Computed values

When orthorhombic Al5Cu4La2 in Fmmm, orthorhombic is calculated with DFT-r2SCAN, the energy above hull is 79 meV/atom, the cohesive energy is 4.15 eV/atom, the states at Fermi level is 0.34 per eV per atom, the unenhanced Sommerfeld coefficient is 8.9 mJ/(mol K²) and the density is 5.42 g/cm³.